Computed values

r2SCAN predicts that NiRh3Zn4 [#123] has an absorption cross section per particle volume (C_abs/V) for a small sphere immersed in water, 400 to 700 nm of 20 μm²/μm³ and an absorption cross section per particle volume (C_abs/V) for a small sphere immersed in water, 700 to 1350 nm of 6.5 μm²/μm³.
r2SCAN gives CaCu6In6 [Immm] an absorption cross section per particle volume (C_abs/V) for a small sphere immersed in water, 400 to 700 nm of 13 μm²/μm³ and an absorption cross section per particle volume (C_abs/V) for a small sphere immersed in water, 700 to 1350 nm of 3.6 μm²/μm³.
r2SCAN gives ScNi4As2 [#136] an absorption cross section per particle volume (C_abs/V) for a small sphere immersed in water, 400 to 700 nm of 19 μm²/μm³ and an absorption cross section per particle volume (C_abs/V) for a small sphere immersed in water, 700 to 1350 nm of 6.3 μm²/μm³.
r2SCAN gives NiSi2 [#64] an absorption cross section per particle volume (C_abs/V) for a small sphere immersed in water, 400 to 700 nm of 10 μm²/μm³ and an absorption cross section per particle volume (C_abs/V) for a small sphere immersed in water, 700 to 1350 nm of 5.5 μm²/μm³.
r2SCAN predicts that VCrFeGe [#216] has an absorption cross section per particle volume (C_abs/V) for a small sphere immersed in water, 400 to 700 nm of 6.0 μm²/μm³ and an absorption cross section per particle volume (C_abs/V) for a small sphere immersed in water, 700 to 1350 nm of 2.8 μm²/μm³.
r2SCAN gives Mg2Pd4In3 [P-3m1] an absorption cross section per particle volume (C_abs/V) for a small sphere immersed in water, 400 to 700 nm of 27 μm²/μm³ and an absorption cross section per particle volume (C_abs/V) for a small sphere immersed in water, 700 to 1350 nm of 3.8 μm²/μm³.
r2SCAN+rVV10 gives LaAsSe [#62] an absorption cross section per particle volume (C_abs/V) for a small sphere immersed in water, 400 to 700 nm of 8.4 μm²/μm³ and an absorption cross section per particle volume (C_abs/V) for a small sphere immersed in water, 700 to 1350 nm of 3.0 μm²/μm³.
r2SCAN gives Zr2SnN [#166] an absorption cross section per particle volume (C_abs/V) for a small sphere immersed in water, 400 to 700 nm of 17 μm²/μm³ and an absorption cross section per particle volume (C_abs/V) for a small sphere immersed in water, 700 to 1350 nm of 5.2 μm²/μm³.
r2SCAN predicts that Ca3Cd2Ga [#164] has an absorption cross section per particle volume (C_abs/V) for a small sphere immersed in water, 400 to 700 nm of 30 μm²/μm³ and an absorption cross section per particle volume (C_abs/V) for a small sphere immersed in water, 700 to 1350 nm of 7.2 μm²/μm³.
r2SCAN predicts that LaYRu4P4 [#123] has an absorption cross section per particle volume (C_abs/V) for a small sphere immersed in water, 400 to 700 nm of 15 μm²/μm³ and an absorption cross section per particle volume (C_abs/V) for a small sphere immersed in water, 700 to 1350 nm of 7.3 μm²/μm³.
r2SCAN predicts that Fe3Si [Pm-3m] has an absorption cross section per particle volume (C_abs/V) for a small sphere immersed in water, 400 to 700 nm of 17 μm²/μm³ and an absorption cross section per particle volume (C_abs/V) for a small sphere immersed in water, 700 to 1350 nm of 5.3 μm²/μm³.
r2SCAN gives Mg5PdPt6 [Immm] an absorption cross section per particle volume (C_abs/V) for a small sphere immersed in water, 400 to 700 nm of 19 μm²/μm³ and an absorption cross section per particle volume (C_abs/V) for a small sphere immersed in water, 700 to 1350 nm of 5.1 μm²/μm³.